First-principles data

According to DFT (PBE), In4GaSb5 [R3m] has a unit cell volume (hexagonal axes) of 1057 Å³ and a number of formula units Z of 3.
According to r2SCAN+rVV10, C14H11EuN2O11 [P-1] has a unit cell volume (Z = 2) of 759.7 Å³ and a volume per atom of 9.740 Å³.
At the DFT (PBEsol) level, In2Ga6As5N3 [Pm] shows a unit cell volume of 300.4 Å³ and a number of formula units Z of 1.
According to r2SCAN+U, Cs3Co3FeO8 [P-4] has a unit cell volume of 285.5 Å³, a number of formula units Z of 1 and a volume per atom of 19.03 Å³.
According to SevenNet-0 (machine-learned potential), A15 Mo3Si [Pm-3n] has a unit cell volume of 119.1 Å³ and a number of atoms in the cell of 8.
At the DFT (PBEsol) level, half-Heusler ScPtSb shows a unit cell volume (Z = 4) of 251.6 Å³.
At the WC level, Rb2NaZnF6 [Fm-3m] shows a unit cell volume (Z = 4) of 607.5 Å³.
At the DFT (r2SCAN) level, tetragonal WSi2 [I4/mmm] shows a unit cell volume (6 atoms) of 80.27 Å³ and a volume per atom of 13.38 Å³.
According to rVV10, In2GeSb2Te7 [P-3m1] has a unit cell volume (12 atoms) of 389.8 Å³ and a volume per atom of 32.48 Å³.
At the MACE-MPA-0 (machine-learned potential) level, WRu2Cu [Ama2] shows a unit cell volume of 222.8 Å³ and a number of atoms in the cell of 16.
At the rev-vdW-DF2 level, SnSSe [P2/m] shows a unit cell volume (Z = 4) of 296.9 Å³.
According to r2SCAN+rVV10, CsBeMnSe3 [Cmcm] has a unit cell volume (24 atoms) of 599.0 Å³.